DFT results

At the PBEsol+DMFT level, Zr2VMnGe2 in P-4m2 shows a largest long-lived d-shell local moment in the paramagnetic state of 1.410 μ_B, an instantaneous d-shell moment (maximum over sites) of 2.393 μ_B and a QP mass enhancement of 2.268.
According to PBEsol+DMFT, FeCu7 in Fm-3m (lattice parameters set to FeIr7 values) has a largest long-lived d-shell local moment in the paramagnetic state of 2.698 μ_B and an instantaneous d-shell moment (maximum over sites) of 2.807 μ_B.